At the r2SCAN with HSE06 band edges level, Si on P's site in BeSiP2 (I-42d) (in the growth that favours it most) shows a formation energy (EF = Eg/2) of 1.41 eV.
According to r2SCAN with HSE06 band edges, a missing Li atom (v_Li) in trigonal I₆Li₂O₁₈Pt (P3) (site 1b at 1/3 2/3 0.45, in equilibrium with the phases into which the crystal would decompose) (remark: further charges may be stable) has a formation energy (EF = Eg/2) of 0.56 eV.
According to r2SCAN+rVV10 with HSE06 band edges, a missing P atom (v_P) in monoclinic InP₃Rb₆S₁₄ (C2/c) (site 4e at 0 0.94 0.25, in the growth that favours it most) (remark: further charges may be stable) has a formation energy (EF = Eg/2) of 0.69 eV.
At the r2SCAN with HSE06 band edges level, Mg incorporated on the Cu sublattice (Mg_Cu) in chalcopyrite CuGaS₂ (I4̄2d) (in the growth that favours it most) (remark: further charges may be stable) shows a formation energy (EF = Eg/2) of 0.56 eV.
According to r2SCAN with HSE06 band edges, O incorporated on the N sublattice (O_N) in rocksaline MgMoN₂ (in the growth that favours it most) (remark: further charges may be stable) has a formation energy (EF = Eg/2) of 1.31 eV.
According to r2SCAN with HSE06 band edges, K incorporated on the Ba sublattice (K_Ba) in norsethite BaC₂MgO₆ (R3̄c) (in the growth that favours it most) (remark: further charges may be stable) has a formation energy (EF = Eg/2) of -0.92 eV.
According to r2SCAN+rVV10 with HSE06 band edges, Cl incorporated on the S sublattice (Cl_S) in rhombohedral BS (in the growth that favours it most) has a formation energy (EF = Eg/2) of 3.13 eV.
At the r2SCAN with HSE06 band edges level, a missing B atom (v_B) in tetragonal BGeLiO₄ (I4̄) (in the growth that favours it most) (remark: further charges may be stable) shows a formation energy (EF = Eg/2) of 4.72 eV.
According to r2SCAN+rVV10 with HSE06 band edges, a missing Mg atom (v_Mg) in orthorhombic As₂Ca₂Mg (Cmc2₁) (in the growth that favours it most) (remark: further charges may be stable) has a formation energy (EF = Eg/2) of 1.21 eV.
At the r2SCAN+rVV10 with HSE06 band edges level, Na on K's site in K6Na3GaSb4 (P63/mmc) (in the growth that favours it most) (remark: further charges may be stable) shows a formation energy (EF = Eg/2) of 0.17 eV.
At the r2SCAN+rVV10 with HSE06 band edges level, a missing N atom (v_N) in monoclinic C₁₆H₈F₄N₂S₂ (P2₁/c) (in equilibrium with the phases into which the crystal would decompose) shows a formation energy (EF = Eg/2) of 1.67 eV.
At the r2SCAN with HSE06 band edges level, the H interstitial (Hᵢ) in monoclinic K₄Na₂O₁₅Si₆ (C2/c) (in the growth that favours it most) shows a formation energy (EF = Eg/2) of 0.62 eV.
At the r2SCAN with HSE06 band edges level, N incorporated on the O sublattice (N_O) in triclinic B₂Cd₂O₅ (P1̄) (site 2i at 0.48 0.15 0.7, in the growth that favours it most) shows a formation energy (EF = Eg/2) of 2.81 eV.
At the r2SCAN with HSE06 band edges level, a Pt interstitial (Ptᵢ) in cooperite (PtS) (in the growth that favours it most) (remark: further charges may be stable) shows a formation energy (EF = Eg/2) of 3.70 eV.
According to r2SCAN with HSE06 band edges, a missing C atom (v_C) in hexagonal C₃CoN₃Sr₃ (P6₃/m) (in the growth that favours it most) has a formation energy (EF = Eg/2) of 0.97 eV.
At the r2SCAN+rVV10 with HSE06 band edges level, a Se-on-Ge antisite defect (Se_Ge) in triclinic ordered GeSe₀.₈₇₅S₀.₁₂₅ (P1̄) (site 2i at 0.35 0.46 0.12, in the growth that favours it most) (remark: further charges may be stable) shows a formation energy (EF = Eg/2) of 1.91 eV.
At the r2SCAN with HSE06 band edges level, vanadium incorporated on the Ta sublattice in orthorhombic Pt₃Se₈Ta₂ (Pbam) (in the growth that favours it most) shows a formation energy (EF = Eg/2) of 0.41 eV.
According to r2SCAN with HSE06 band edges, a N-on-Zn antisite defect (N_Zn) in tetragonal Ca₂N₂Zn (I4/mmm) (in the growth that favours it most) (remark: further charges may be stable) has a formation energy (EF = Eg/2) of 1.99 eV.
At the r2SCAN with HSE06 band edges level, a missing O atom (v_O) in tetragonal ordered PbZr₀.₅Ti₀.₅O₃ (P4mm) (site 4d at 0.26 0.26 0.35, in the growth that favours it most) (remark: further charges may be stable) shows a formation energy (EF = Eg/2) of 0.20 eV.
According to r2SCAN with HSE06 band edges, Zr incorporated on the Y sublattice (Zr_Y) in hexagonal N₃YZn₃ (P6₃/mmc) (in equilibrium with the phases into which the crystal would decompose) has a formation energy (EF = Eg/2) of 0.33 eV.
At the r2SCAN+rVV10 with HSE06 band edges level, a Se interstitial (Seᵢ) in monoclinic Se₆Sn₂Te (C2/m) (in the growth that favours it most) (remark: further charges may be stable) shows a formation energy (EF = Eg/2) of 1.27 eV.
At the r2SCAN with HSE06 band edges level, Sn incorporated on the Bi sublattice (Sn_Bi) in orthorhombic BiCa₂O₆V (Cmc2₁) (in the growth that favours it most) shows a formation energy (EF = Eg/2) of 1.32 eV.
According to r2SCAN with HSE06 band edges, O vacancy in Mg4ZnO5 (C2/m) (site 4i at 0.4 0 0.1, in the growth that favours it most) (remark: further charges may be stable) has a formation energy (EF = Eg/2) of 2.40 eV.
At the r2SCAN with HSE06 band edges level, a Si interstitial (Siᵢ) in monoclinic BaN₁₀Si₇ (Pc) (in the growth that favours it most) (remark: further charges may be stable) shows a formation energy (EF = Eg/2) of 4.92 eV.
According to r2SCAN+rVV10 with HSE06 band edges, N incorporated on the Se sublattice (N_Se) in orthorhombic CdMg₂S₂Se (Cmc2₁) (in the growth that favours it most) has a formation energy (EF = Eg/2) of 2.62 eV.
At the r2SCAN with HSE06 band edges level, Mg incorporated on the Li sublattice (Mg_Li) in gamma-BLiO₂ (in the growth that favours it most) (remark: further charges may be stable) shows a formation energy (EF = Eg/2) of 1.19 eV.
According to r2SCAN with HSE06 band edges, Cu vacancy in Cu2TiSe3 (C2/m) (site 4i at 0.29 0 0.56, in the growth that favours it most) has a formation energy (EF = Eg/2) of -0.01 eV.
According to r2SCAN with HSE06 band edges, interstitial O in Bi2MgO4 (C2/m) (in the growth that favours it most) has a formation energy (EF = Eg/2) of 1.76 eV.
At the r2SCAN+rVV10 with HSE06 band edges level, Ca vacancy in CaAg2SiSe4 (I222) (in the growth that favours it most) (remark: Its formation energy is below zero at every Fermi level, so either the crystal takes up this defect in bulk, or a competing phase that would limit it isn't listed) shows a formation energy (EF = Eg/2) of -1.67 eV.
According to r2SCAN with HSE06 band edges, Li incorporated on the Cd sublattice (Li_Cd) in orthorhombic BeCdSe₂ (Pna2₁) (in the growth that favours it most) (remark: further charges may be stable) has a formation energy (EF = Eg/2) of -0.22 eV.
At the r2SCAN+rVV10 with HSE06 band edges level, a Sb-on-Se antisite defect (Sb_Se) in rhombohedral SbScSe₃ (R3m) (site 3a at 0 0 0.82, in the growth that favours it most) shows a formation energy (EF = Eg/2) of -0.24 eV.
According to r2SCAN+rVV10 with HSE06 band edges, Se incorporated on the P sublattice (Se_P) in monoclinic AsP₅ (Cm) (site 2a at 0.26 0 0.14, in the growth that favours it most) has a formation energy (EF = Eg/2) of 1.01 eV.